DFT results

r²SCAN gives tetragonal ordered Ta2Ga0.5Al0.5 (space group P4/mcc, No. 124) a L* (CIELAB colour) of 78, a colour parameter a* of -1, a colour coordinate b* of 1 and a chroma in the CIE L*a*b* colour space of 1. r²SCAN gives BaSi6 (space group Cmcm) a L* (CIELAB colour) of 72, a colour parameter a* of -1, a colour coordinate b* of -9 and a chroma in the CIE L*a*b* colour space of 9.